First-principles data

Compound, Symmetry, Functional, Result
Y₆AlSn, P4/mmm, DFT-r2SCAN, unit cell volume 222.1 Å³; number of atoms in the cell 8
Na₂Ti₃Cl₈, R3̄m, r²SCAN+U+rVV10, "unit cell volume (hexagonal axes, 39 atoms) 929.8 Å³"
Hf5Si2N3, R-3m, DFT-PBEsol, unit cell volume (hexagonal axes) 415.7 Å³; number of formula units Z 3; volume per atom 13.86 Å³
ordered Ba₀.₅Sr₀.₅CoF₄, P2₁/m, PBE+U, unit cell volume 365.5 Å³; number of atoms in the cell 24
HfVPt₂, Imma, PET-OMAD-S (machine-learned potential), unit cell volume 256.5 Å³; number of formula units Z 4
CaPd₂Ge₂, I4/mmm, DFT-PBE, unit cell volume (10 atoms) 193.0 Å³
LaNi3B2, P6/mmm, DFT-PBEsol, unit cell volume 68.93 Å³; number of formula units Z 1
LiTaOF₄, Cc, DFT-r2SCAN, unit cell volume 371.0 Å³; number of formula units Z 4; volume per atom 13.25 Å³